DFT results

spinel MgY₂Se₄ by r2SCAN -> net magnetization 0.0 Bohr magnetons per atom
URb₂Cl₅F (space group Cm, monoclinic) by r²SCAN+U -> net magnetization 0.2 Bohr magnetons per atom
CoCe₃Ge₃ (space group Imm2, orthorhombic) by r2SCAN -> net magnetization 0.4 Bohr magnetons per atom
FeCu₂O₄ (space group Imma, orthorhombic) by r²SCAN+U -> net magnetization 0.0 Bohr magnetons per atom
Ba2MgBi2F2 (space group P4/nmm) by r²SCAN+rVV10 -> net magnetization 0.0 Bohr magnetons per atom
WZnS₄ (space group I222, orthorhombic) by r²SCAN+rVV10 -> net magnetization 0.0 Bohr magnetons per atom
Sn₃Ca₂O₈ (space group C2/m, monoclinic) by HSE06 -> net magnetization 0.0 Bohr magnetons per atom
Ti5CoSn3 (space group P63/mcm) by r2SCAN -> net magnetization 0.0 Bohr magnetons per atom
CrTa₄C₄ (space group I4/m, tetragonal), lattice parameters set to Ta₄NbC₄ values by PBEsol -> net magnetization 0.0 Bohr magnetons per atom
BeZn₃S₄ (space group I4̄2m, tetragonal) by HSE06 -> net magnetization 0.0 Bohr magnetons per atom
Tl2MnSnTe4 (space group I-42m), +1% biaxial strain in the (001) plane by HSE06 -> net magnetization 0.0 Bohr magnetons per atom
WZ InAs by HSE06+D3 -> net magnetization 0.0 Bohr magnetons per atom
Y₃La (space group R3̄m, rhombohedral) by r2SCAN -> net magnetization 0.0 Bohr magnetons per atom
CoNiAgIr (space group Pmm2) by HSE06 -> net magnetization 1.1 Bohr magnetons per atom
CoBaF₅ (space group C2/m, monoclinic) by r²SCAN+U -> net magnetization 0.0 Bohr magnetons per atom
GaVTiC (space group P3̄m1, trigonal) by r2SCAN -> net magnetization 0.0 Bohr magnetons per atom
AuNi₆Rh (space group P4/mmm, tetragonal) by PBEsol -> net magnetization 0.6 Bohr magnetons per atom
Au₃Cs₂ (space group R3̄m, rhombohedral) by r²SCAN+rVV10 -> net magnetization 0.0 Bohr magnetons per atom
SrSbTeO₆ (space group P3̄1c, trigonal) by r2SCAN -> net magnetization 0.0 Bohr magnetons per atom
MgB₂O₄ (space group P2₁/c, monoclinic) by r2SCAN -> net magnetization 0.0 Bohr magnetons per atom
NiCaSi₄O₁₀ (space group P2, monoclinic) by r²SCAN+U -> net magnetization 0.1 Bohr magnetons per atom
sphalerite-type CuF by r²SCAN+D3 -> net magnetization 0.0 Bohr magnetons per atom
Cr₂S₃O₁₂ (space group R3̄, rhombohedral) by AM05 (remark: in its own antiferromagnetic order) -> net magnetization 0.0 Bohr magnetons per atom
RhLaCa₂ (space group Cmcm, orthorhombic) by r2SCAN -> net magnetization 0.0 Bohr magnetons per atom